First-principles data

B1 O3 Rh1 in R-3c / DFT (r2SCAN) / E_f -1.76 eV atom⁻¹
Ir2 Mn1 O5 in Pmn21 / r2SCAN+U / E_f -1.25 eV atom⁻¹